| crystal | symmetry | method | remark | result |
|---|---|---|---|---|
| CeOs4P12 | No. 204 | GGA-PBEsol | - | net moment 0.00 μB/formula unit |
| LuAlSi | No. 63 | r²SCAN | - | net magnetic moment 0.00 μB per formula unit |
| MgSi2O5 | No. 13 | r²SCAN | - | total magnetic moment 0.00 μB per formula unit |
| α-lithium nitridovanadate | - | r²SCAN | - | total spin moment 0.00 μB/formula unit |
| L12 VPd3 | - | OFR2 | other calculations of this phase find no net moment | net magnetic moment 1.26 μB per formula unit |
| NH4OF5 | No. 42 | rev-vdW-DF2 | - | net moment 0.00 μB/formula unit |
| C1b MnRhSb | - | r²SCAN+rVV10 | - | net magnetic moment 3.65 μB/formula unit |
| BFN | No. 123 | r²SCAN | other calculations of this phase find no net moment | magnetic moment 4.74 μB/formula unit |
| Cs2ZnO2 | No. 139 | r²SCAN+rVV10 | - | total spin moment 0.00 μB per formula unit |
| ZrMoO4 | No. 13 | r²SCAN+U | the magnetic order is undecided | magnetic moment 2.00 μB/formula unit |
| Li3Cu4Al2 | P-3m1 | r²SCAN | - | magnetic moment 0.00 μB per formula unit |
| USeI | No. 59 | r²SCAN+rVV10 | - | total spin moment per formula unit 0.00 μB |